Computed values

AuInSb (I4mm) | HSE03 | density of electronic states g(E) within roughly 0.2 eV on either side of the Fermi level: 0.394 states/eV per atom | ⟨v_F⟩: 9.746 10⁵ m/s
amorphous Zn69Mg17In14 oxide | r²SCAN (remark: a learned potential made the glass) | static relative permittivity: 12.361
KPtO2 (Cmcm) | r²SCAN | convex hull distance ΔE_hull: 31 meV/atom | energy of cohesion: 4.11 eV/atom | density: 5.72 g cm⁻³ | DFT+SOC formation energy: -1.069 eV/atom
Al2Mg3CaTe7 (P1) | r²SCAN | total magnetic moment per atom: 0.00 Bohr magnetons per atom
ErB2C2 (P4/mbm) | HSE | intrinsic a-axis conductivity normalised by the relaxation time τ at 300 K: 640 ×10¹⁸ per Ω m s | intrinsic a-axis conductivity normalised by the relaxation time τ at 600 K: 640 ×10¹⁸ per Ω m s | intrinsic a-axis conductivity normalised by the relaxation time τ at 900 K: 640 ×10¹⁸ per Ω m s | σ_cc/τ at zero doping and T = 300 K: 640 ×10¹⁸ per Ω m s | σ_cc/τ at zero doping and T = 600 K: 630 ×10¹⁸ per Ω m s | σ_cc/τ at zero doping and T = 900 K: 620 ×10¹⁸ per Ω m s
Ga6MgLa2 (P-3m1) | r²SCAN | Ga 4p orbital occupancy per atom: 2.1 | occupied Ga 4p band center relative to the Fermi level: -2.91 eV
NbTi3C (C2/m) | r²SCAN | N(E_F): 0.82 per eV per atom
Tb3CuSiSe7 (P63), Si vacancy, in the growth that favours it most | r2SCAN with HSE06 band edges (remark: further charges may be stable) | formation energy (charge 0, Fermi level at VBM): 2.35 eV | formation energy (charge -2, Fermi level at VBM): 4.32 eV | formation energy (charge -3, Fermi level at VBM): 5.85 eV | formation energy (charge -4, Fermi level at VBM): 7.21 eV
ordered Sn0.75Ge0.25O2 (Pmmm) | PET-OMAD-S (machine-learned potential) | volume: 11.5 Å3/atom
InPtCa2 (P4/mmm) | r²SCAN | width of the photon-energy range with hyperbolic dispersion: 0.00 eV | avg. Im ε_inter for λ from 800 to 2500 nm: 25
MgTiWP3O12 (Cc) | r2SCAN+U | magnitude of C_Q(Ti): 50.8 MHz | highest-frequency Ti NQR line: 10.7 MHz | V_zz at the W nucleus: -24.2 ×10²¹ V/m² | electric field gradient asymmetry η at the tungsten nucleus: 0.88
N2S3O2 (C2/c) | rVV10 | frequency of the lowest Γ-point optical mode (negative values denote imaginary frequencies): 38.08 cm⁻¹
Sc6Pd5Bi (Immm) | r²SCAN | interband part of Im ε(ω) at a photon energy of 0.5 eV: 75 | interband part of Im ε(ω) at a photon energy of 0.75 eV: 33 | interband part of Im ε(ω) at a photon energy of 1 eV: 18 | interband part of Im ε(ω) at a photon energy of 1.25 eV: 13 | interband part of Im ε(ω) at a photon energy of 1.5 eV: 10 | interband part of Im ε(ω) at a photon energy of 2 eV: 7.2
Ba2TeSe5 (Cm) | r2SCAN+rVV10 | V_zz at the Te nucleus: -81.0 ×10²¹ V/m² | electric field gradient asymmetry η at the tellurium nucleus: 0.22
AgCuSr (P-6m2) | r²SCAN | 4d-projected local density of states at the Fermi level per eV per strontium atom: 0.42 | 3d-projected local density of states at the Fermi level per eV per copper atom: 0.050 | 4d-projected local density of states at the Fermi level per eV per silver atom: 0.029
VSr3Sb3 (Cmce) | r²SCAN (remark: the magnetic order is undecided) | maximum local moment m_max: 2.07 Bohr magnetons | saturation magnetization: 0.05 T | energy by which FM order is favored over the best competing order: -1 meV per magnetic atom
In3Ag2Sr (C2/m) | r²SCAN | Ag 4d orbital occupancy per atom: 9.8 | occupied Ag 4d band center relative to the Fermi level: -5.19 eV | In 5s orbital occupancy per atom: 1.3 | occupied In 5s band center relative to the Fermi level: -5.47 eV | In 5p orbital occupancy per atom: 2.4 | occupied In 5p band center relative to the Fermi level: -2.68 eV
GaCoV (P6_3/mmc) | r²SCAN | magnitude of C_Q(Co): 18.5 MHz | highest-frequency Co NQR line: 3.97 MHz | V_zz at the Ga nucleus: 3.58 ×10²¹ V/m² | electric field gradient asymmetry η at the gallium nucleus: 0.00 | magnitude of C_Q(Ga): 14.8 MHz | highest-frequency Ga NQR line: 7.39 MHz
SnIrSr (P4/nmm) | HSE | frequency of the lowest Γ-point optical mode (negative values denote imaginary frequencies): 84.07 cm⁻¹
Li5HF4 (R-3m), biaxially strained by +1.5% in the (0001) plane | r²SCAN | volume: 8.1 Å3/atom
monoclinic Ni3Se4 | r²SCAN | logarithmic volume derivative of the magnetic moment: 2.27 | bulk modulus under hydrostatic loading: 79.1 GPa
Be3CdSe2Te2 (R3m) | HSE | calculated minimum direct band gap: 2.724 eV
Rh3HfB (Pm-3m) | r²SCAN | Hf 5d orbital occupancy per atom: 2.6 | occupied Hf 5d band center relative to the Fermi level: -3.46 eV | Rh 4d orbital occupancy per atom: 8.3 | occupied Rh 4d band center relative to the Fermi level: -3.32 eV | B 2p orbital occupancy per atom: 2.4 | occupied B 2p band center relative to the Fermi level: -5.27 eV
PdAgCl2F4 (P-1) | r²SCAN | C11: 49.7 GPa | C12: 20.2 GPa | C13: 30.0 GPa | C22: 62.1 GPa | C23: 43.7 GPa | C33: 64.3 GPa